First-principles data

GaAl$_3$N$_4$ (Pmn2$_1$), n-type carriers by HSE06 + SOC -> maximum power factor per unit relaxation time (PF/τ) at room temperature 2.2 ×10¹⁰ W/(m K² s), maximum power factor per unit relaxation time (PF/τ) at 600 K 6.2 ×10¹⁰ W/(m K² s), maximum power factor per unit relaxation time (PF/τ) at 900 K 11 ×10¹⁰ W/(m K² s)
BaGa$_4$O$_7$ (C2/c), p-type conduction by r2SCAN + SOC -> maximum power factor per unit relaxation time (PF/τ) at room temperature 12 ×10¹⁰ W/(m K² s), maximum power factor per unit relaxation time (PF/τ) at 600 K 16 ×10¹⁰ W/(m K² s), maximum power factor per unit relaxation time (PF/τ) at 900 K 18 ×10¹⁰ W/(m K² s)
Ba2SnOF6 (Cc), electrons by r2SCAN + SOC -> maximum power factor per unit relaxation time (PF/τ) at room temperature 3.4 ×10¹⁰ W/(m K² s), maximum power factor per unit relaxation time (PF/τ) at 600 K 9.3 ×10¹⁰ W/(m K² s), maximum power factor per unit relaxation time (PF/τ) at 900 K 16 ×10¹⁰ W/(m K² s)
Th$_2$Re$_2$Si$_2$C (C2/m), n-type carriers by r2SCAN + SOC (remark: The undoped crystal's own electrons and holes change the coefficient by 10 μV/K or more up to 10²¹ per cm³ at 300 K, up to 10²¹ at 600 K and up to 10²¹ at 900 K, and the second set's often at heavier doping and lower temperature too. Those values hang on the overlap, and on giving electrons and holes the same relaxation time. r2SCAN can close a real gap. HSE06 gives these bands no gap) -> maximum power factor per unit relaxation time (PF/τ) at room temperature 3.3 ×10¹⁰ W/(m K² s), maximum power factor per unit relaxation time (PF/τ) at 600 K 6.1 ×10¹⁰ W/(m K² s), maximum power factor per unit relaxation time (PF/τ) at 900 K 5.9 ×10¹⁰ W/(m K² s)
Ag$_2$GaAlO$_4$ (P$\bar{3}$m1), p-type conduction by r2SCAN + SOC -> maximum power factor per unit relaxation time (PF/τ) at room temperature 48 ×10¹⁰ W/(m K² s), maximum power factor per unit relaxation time (PF/τ) at 600 K 80 ×10¹⁰ W/(m K² s), maximum power factor per unit relaxation time (PF/τ) at 900 K 100 ×10¹⁰ W/(m K² s)
Sr3YRhO6 (R-3c), holes by HSE06 + SOC (remark: The holes are so heavy that they may hop rather than move in bands, which the calculation assumes) -> maximum power factor per unit relaxation time (PF/τ) at room temperature 11 ×10¹⁰ W/(m K² s), maximum power factor per unit relaxation time (PF/τ) at 600 K 12 ×10¹⁰ W/(m K² s), maximum power factor per unit relaxation time (PF/τ) at 900 K 12 ×10¹⁰ W/(m K² s)
Sr$_4$PdTi$_3$O$_{12}$ (P$\bar{1}$), n-type carriers by r2SCAN + SOC (remark: The undoped crystal's own electrons and holes change the coefficient by 10 μV/K or more up to 10¹⁸ per cm³ at 900 K, and the second set's often at heavier doping and lower temperature too. Those values hang on the gap, and on giving electrons and holes the same relaxation time. r2SCAN usually makes a gap too narrow) -> maximum power factor per unit relaxation time (PF/τ) at room temperature 7.1 ×10¹⁰ W/(m K² s), maximum power factor per unit relaxation time (PF/τ) at 600 K 19 ×10¹⁰ W/(m K² s), maximum power factor per unit relaxation time (PF/τ) at 900 K 33 ×10¹⁰ W/(m K² s)
CaZnAs (C2/m), p-type conduction by r2SCAN + SOC (remark: The undoped crystal's own electrons and holes change the coefficient by 10 μV/K or more up to 10¹⁸ per cm³ at 600 K and up to 10¹⁹ at 900 K, and the second set's often at heavier doping and lower temperature too. Those values hang on the gap, and on giving electrons and holes the same relaxation time. r2SCAN usually makes a gap too narrow. HSE06 gives these bands a gap of 0.77 eV) -> peak thermoelectric power factor per relaxation time at room temperature for a thermopower magnitude of 100 μV/K or more 5.9 ×10¹⁰ W/(m K² s)
Y$_2$SnF$_8$ (C2/m), p-type conduction by HSE06 + SOC -> maximum power factor per unit relaxation time (PF/τ) at room temperature 8.9 ×10¹⁰ W/(m K² s), maximum power factor per unit relaxation time (PF/τ) at 600 K 15 ×10¹⁰ W/(m K² s), maximum power factor per unit relaxation time (PF/τ) at 900 K 19 ×10¹⁰ W/(m K² s)
MgZn3S4 (Pm), electrons by r2SCAN + SOC -> maximum power factor per unit relaxation time (PF/τ) at room temperature 1.9 ×10¹⁰ W/(m K² s), maximum power factor per unit relaxation time (PF/τ) at 600 K 5.2 ×10¹⁰ W/(m K² s), maximum power factor per unit relaxation time (PF/τ) at 900 K 9.3 ×10¹⁰ W/(m K² s)
CaZn2As2 (P-3m1), holes by r2SCAN + SOC (remark: The undoped crystal's own electrons and holes change the coefficient by 10 μV/K or more up to 10¹⁸ per cm³ at 900 K, and the second set's often at heavier doping and lower temperature too. Those values hang on the gap, and on giving electrons and holes the same relaxation time. r2SCAN usually makes a gap too narrow. HSE06 gives these bands a gap of 1.18 eV) -> maximum power factor per unit relaxation time (PF/τ) at room temperature 4.8 ×10¹⁰ W/(m K² s), maximum power factor per unit relaxation time (PF/τ) at 600 K 17 ×10¹⁰ W/(m K² s), maximum power factor per unit relaxation time (PF/τ) at 900 K 34 ×10¹⁰ W/(m K² s)
ZnSeO$_4$ (Cmcm), p-type conduction by r2SCAN + SOC -> maximum power factor per unit relaxation time (PF/τ) at room temperature 12 ×10¹⁰ W/(m K² s), maximum power factor per unit relaxation time (PF/τ) at 600 K 30 ×10¹⁰ W/(m K² s), maximum power factor per unit relaxation time (PF/τ) at 900 K 42 ×10¹⁰ W/(m K² s)